First-principles data

- Ti₆O [P3̄1m], +2.4% axial strain in the [0001] direction: PBEsol+DMFT maximum long-time d-shell magnetic moment in the paramagnetic phase 0.141 μB, largest instantaneous d-shell magnetic moment 1.652 μB, quasi-particle mass in units of the bare band mass 1.264
- Ti2Si [I4/mcm], on the lattice of Ti2Ge: PBEsol+DMFT maximum long-time d-shell magnetic moment in the paramagnetic phase 0.117 μB, largest instantaneous d-shell magnetic moment 1.650 μB, quasi-particle mass in units of the bare band mass 1.185
- La4Ni3O8 [I4/mmm]: PBEsol+DMFT maximum long-time d-shell magnetic moment in the paramagnetic phase 0.469 μB, largest instantaneous d-shell magnetic moment 1.054 μB
- WFe₂AuN [P4/mmm]: PBEsol+DMFT (remark: not the ground state) maximum long-time d-shell magnetic moment in the paramagnetic phase 1.537 μB, largest instantaneous d-shell magnetic moment 2.243 μB, quasi-particle mass in units of the bare band mass 3.307
- NbSnPt₂S₈ [P2/m]: PBEsol+DMFT maximum long-time d-shell magnetic moment in the paramagnetic phase 0.244 μB, largest instantaneous d-shell magnetic moment 1.675 μB, quasi-particle mass in units of the bare band mass 1.150
- In3Ag2Co2Sb3 [P3m1]: PBEsol+DMFT maximum long-time d-shell magnetic moment in the paramagnetic phase 0.184 μB, largest instantaneous d-shell magnetic moment 1.363 μB, quasi-particle mass in units of the bare band mass 1.232
- Sc8C3O [R-3m], Ti substituting for Sc (next to 3 C), 1 in 16: PBEsol+DMFT maximum long-time d-shell magnetic moment in the paramagnetic phase 0.122 μB, largest instantaneous d-shell magnetic moment 1.543 μB
- Fe3Al2Si [P-3m1]: PBEsol+DMFT maximum long-time d-shell magnetic moment in the paramagnetic phase 0.308 μB, largest instantaneous d-shell magnetic moment 1.636 μB, quasi-particle mass in units of the bare band mass 1.443
- LaCo₂SiN [Cmcm]: PBEsol+DMFT maximum long-time d-shell magnetic moment in the paramagnetic phase 0.316 μB, largest instantaneous d-shell magnetic moment 1.471 μB, quasi-particle mass in units of the bare band mass 1.499
- TaCo6Ti5 [Cmmm]: PBEsol+DMFT maximum long-time d-shell magnetic moment in the paramagnetic phase 0.477 μB, largest instantaneous d-shell magnetic moment 1.622 μB, quasi-particle mass in units of the bare band mass 1.621
- ZrIrCo₄ [F4̄3m], +0.5% axial strain in the [001] direction: PBEsol+DMFT maximum long-time d-shell magnetic moment in the paramagnetic phase 0.665 μB, largest instantaneous d-shell magnetic moment 1.560 μB, quasi-particle mass in units of the bare band mass 1.911
- Mn₆FeInO₂ [Fm3̄m], biaxially strained by -1.2% in the (001) plane: PBEsol+DMFT maximum long-time d-shell magnetic moment in the paramagnetic phase 3.667 μB, largest instantaneous d-shell magnetic moment 3.802 μB
- Cu₂CoI₄ [Fmm2], biaxially strained by +0.75% in the (001) plane: PBEsol+DMFT maximum long-time d-shell magnetic moment in the paramagnetic phase 2.904 μB, largest instantaneous d-shell magnetic moment 2.925 μB
- Ca₂Fe₂N₃ [C2/m], -2.4% axial strain in the [010] direction: PBEsol+DMFT maximum long-time d-shell magnetic moment in the paramagnetic phase 1.025 μB, largest instantaneous d-shell magnetic moment 2.171 μB, quasi-particle mass in units of the bare band mass 2.128
- SrNi₄SbAs₂ [P4/mmm], neutral oxygen interstitial, supercell of 32 atoms: PBEsol+DMFT maximum long-time d-shell magnetic moment in the paramagnetic phase 0.141 μB, largest instantaneous d-shell magnetic moment 1.027 μB
- LaMnAl₄ [Pmma]: PBEsol+DMFT maximum long-time d-shell magnetic moment in the paramagnetic phase 1.584 μB, largest instantaneous d-shell magnetic moment 2.377 μB, quasi-particle mass in units of the bare band mass 3.068